orthorhombic LaScAl2O6 (space group Imm2) by DFT-PBE => unit cell volume 211.3 Å³, number of atoms in the cell 20
monoclinic MgZn4HgO6 (space group C2) by PBEsol+D3(BJ) => unit cell volume 246.9 Å³, number of atoms in the cell 24
monoclinic CoSiSe (space group P2_1/c) by DFT-r2SCAN => unit cell volume 178.9 Å³, number of formula units Z 4, volume per atom 14.91 Å³
Zn2SeO3 (space group Pn-3m) by mBEEF => unit cell volume 150.0 Å³, number of atoms in the cell 12
orthorhombic La2HfN3 (space group Immm) by DFT-r2SCAN => unit cell volume (12 atoms) 203.3 Å³
tetragonal TiVW (space group I4mm) by DFT-PBEsol => unit cell volume (6 atoms) 89.44 Å³
monoclinic SiO2 (space group C2) by DFT-PBE => unit cell volume (Z = 8) 420.1 Å³, volume per atom 17.51 Å³
tetragonal Ga4AlSb5 (space group I-4) by HISS => unit cell volume 569.4 Å³, number of formula units Z 2, volume per atom 28.47 Å³
rhombohedral PbGeCO (space group R3m) by DFT-PBEsol => unit cell volume (hexagonal axes) 189.5 Å³, number of atoms in the cell 12
monoclinic SiGe2Sb3Te9 (space group Cm) by rev-vdW-DF2 => unit cell volume 893.5 Å³, number of atoms in the cell 30
cubic KMgAs (space group F-43m) by DFT-r2SCAN => unit cell volume (12 atoms) 310.7 Å³, volume per atom 25.89 Å³
tetragonal CsCuTiN2 (space group P-4m2) by PET-MAD-S 1.6 (machine-learned potential) => unit cell volume 89.25 Å³, number of formula units Z 1
orthorhombic CaSSe4 (space group Cmcm) by DFT-r2SCAN => unit cell volume (24 atoms) 735.1 Å³
trigonal MgZn2O3 (space group P3m1) by DFT-PBE => unit cell volume (6 atoms) 73.90 Å³
monoclinic BPO4 (space group Pc) by DFT-r2SCAN => unit cell volume 124.4 Å³, number of formula units Z 2
zincblende AlP by DFT-PBE => unit cell volume (8 atoms) 166.9 Å³, volume per atom 20.86 Å³
Sr2PbNbO6 (space group P4mm) by MACE-MPA-0 (machine-learned potential) => unit cell volume 161.9 Å³, number of atoms in the cell 10
cubic Li6MnCl8 (space group Fm-3m) by MACE-MPA-0 (machine-learned potential) => unit cell volume (Z = 4) 1133 Å³, volume per atom 18.89 Å³
cubic Mo6AgPt (space group Pm-3) by revPBE => unit cell volume 127.9 Å³, number of atoms in the cell 8, volume per atom 15.99 Å³
tetragonal Ta3W2Cu (space group P4/mmm) by DFT-r2SCAN => unit cell volume (Z = 1) 97.41 Å³
CuZn2RhO4 (space group P-3m1) by DFT-HSE06 => unit cell volume 94.64 Å³, number of formula units Z 1, volume per atom 11.83 Å³
IrCo5Ni (space group Cm) by DFT-PBEsol => unit cell volume 156.4 Å³, number of formula units Z 2, volume per atom 11.17 Å³
tetragonal NaGaSi2 (space group I-42d) by DFT-PBE => unit cell volume (32 atoms) 641.6 Å³
La3Pt2Ge5 (space group Cmcm) by DFT-r2SCAN => unit cell volume 899.2 Å³, number of formula units Z 4
rhombohedral Sn3GeSi10 (space group R3m) by DFT-r2SCAN => unit cell volume (hexagonal axes) 973.0 Å³, number of formula units Z 3
Nb3W5 (space group P4/mmm) by r²SCAN+SOC => unit cell volume 132.8 Å³, number of atoms in the cell 8, volume per atom 16.60 Å³
tetragonal Tl2BaI4 (space group I4/mmm) by r²SCAN+rVV10 => unit cell volume (Z = 2) 572.0 Å³
trigonal Cs2PdC2 (space group P-3m1) by DFT-HSE06 => unit cell volume 149.3 Å³, number of atoms in the cell 5
tetragonal CuAgBr2 (space group P-4m2) by DFT-PBEsol => unit cell volume (Z = 1) 100.1 Å³
monoclinic Cs2Cd2SSe2 (space group C2/m) by mBEEF => unit cell volume 490.4 Å³, number of formula units Z 2
Ba3CaLa2Cu6O13 (space group Cm) by DFT-r2SCAN => unit cell volume 712.0 Å³, number of formula units Z 2
Ca2AuO2I (space group R-3m) by DFT-r2SCAN => unit cell volume (hexagonal axes) 388.5 Å³, number of atoms in the cell 18